Simulation summary

C₆H₈KN₅O₂ [C2/c, No. 15]
functional: r2SCAN+rVV10
unit-cell volume (88 atoms): 930.2 Å³
volume per atom: 10.57 Å³

Zr2RuVN4 [P3m1]
functional: MACE-MPA-0 (machine-learned potential)
unit-cell volume (Z = 1): 91.67 Å³
volume per atom: 11.46 Å³

CaCu5-type SrCu₅
functional: DFT (LDA)
unit-cell volume: 88.79 Å³
number of atoms in the cell: 6

Ga3 Mg1 Zn2 [Cmmm, No. 65]
functional: PBEsol+D3(BJ)
unit-cell volume (12 atoms): 188.3 Å³

Hf1 O8 Si1 Sn2 [Immm, No. 71]
functional: DFT-r2SCAN
unit-cell volume: 266.9 Å³
number of atoms in the cell: 24

Mo2 Sb3 [R3̄c, No. 167]
functional: DFT-PBEsol
unit-cell volume (hexagonal axes, 30 atoms): 669.6 Å³

Al2 Bi1 In1 P2 [P3m1, No. 156]
functional: DFT-r2SCAN
unit-cell volume (6 atoms): 158.7 Å³

NaMgHgSb [F-43m]
functional: DFT-PBEsol
unit-cell volume: 374.1 Å³
number of formula units Z: 4
volume per atom: 23.38 Å³